Calculated properties

CaMg₂As₂ (calcium magnesium arsenide) in #164 by DFT-LDA => calculated VBM–CBM gap 1.18 eV